First-principles data

Crystal, Symmetry, System, Functional, Remark, Result, measured
orthorhombic MgHg2Te3, "Cmc21, #36", -, r2SCAN+rVV10, -, E_nonpolar − E_polar 143 meV atom⁻¹, -
trigonal CrUMoO6, "P-31c, #163", -, r2SCAN+U, -, Mo quadrupolar coupling magnitude 0.353 MHz; position of the highest-frequency peak in the molybdenum NQR spectrum 0.106 MHz; main component Vzz of the EFG tensor at O -5.00 ×10²¹ V/m²; asymmetry parameter of the electric field gradient at O 0.70; O quadrupolar coupling magnitude 3.09 MHz; position of the highest-frequency peak in the oxygen NQR spectrum 0.860 MHz, -
cubic SnS2, "Fd-3m, #227", -, HSE06, -, theoretical direct gap Eg^dir 2.20 eV, "SnS2 (CdI2 type (C6), P-3m1): smallest direct gap = 2.88 eV (direct transition, optical absorption)"
orthorhombic Mg2VN3, "Cmc21, #36", Al(Mg), HSE06, further charges may be stable, trap level Et − Ev (+1/0) 2.34 eV; donor ionization energy (+1/0) 0.71 eV, -
tetragonal Pd7ZnAs2, "I4/mmm, #139", -, r²SCAN, -, avg. Im ε_inter for λ from 800 to 2500 nm 35, -
(11-20) trigonal CsNaCd2Sb2 surface, "P-3m1, #164", 4.8-Å-thick slab, r2SCAN+D3(BJ)-ATM, -, surface ionisation energy 3.70 eV, -
CuV2S4, F-43m, -, r²SCAN, -, B0 102 GPa, -
hexagonal La2Ni3Ga6, "P-62m, #189", -, r²SCAN, -, Bader volume averaged over La sites 21.6 Å³; Bader volume averaged over Ni sites 16.9 Å³; Bader volume averaged over Ga sites 17.9 Å³, -
rhombohedral Li8HgAl2, "R-3m, #166", -, r²SCAN, -, CIELAB lightness 88; a* (CIELAB colour) -2; b* (CIELAB color) 47; C* value in CIELAB color space 47, -
Li2CuP, F-43m, -, PBEsol, -, frequency of the lowest Γ-point optical mode (negative values denote imaginary frequencies) 179.7 cm⁻¹, -
Sr3Pt2Zn3, Cmcm, -, r²SCAN, -, width of the hyperbolic region 0.00 eV; avg. Im ε_inter for λ from 800 to 2500 nm 33, -
orthorhombic Y3Au4Al4, "Immm, #71", -, r²SCAN, -, B0 107 GPa, -
Lu2IrGe2, C2/m, -, r²SCAN, -, total magnetic moment per atom 0.00 μ_B/atom, -
RbY2TlS4, P-6m2, -, PET-OMat-S (machine-learned potential), -, Hill shear modulus 24.29 GPa; VRH-averaged elastic modulus E 61.35 GPa; elastic tensor component C11 80.65 GPa; elastic tensor component C12 27.00 GPa; elastic tensor component C13 24.04 GPa; elastic tensor component C33 77.31 GPa, -
tetragonal CrCo2Ru, "I-4m2, #119", -, r²SCAN, -, theoretical E_gap 0.00 eV, -
Ba2TaN3, C2/c, electrons, HSE06+SOC, -, S at carrier concentration 1e+18 cm⁻³ and T = 600 K -602 μV/K; S at carrier concentration 1e+19 cm⁻³ and T = 600 K -404 μV/K; S at carrier concentration 1e+20 cm⁻³ and T = 600 K -213 μV/K; S at carrier concentration 1e+21 cm⁻³ and T = 600 K -80 μV/K, -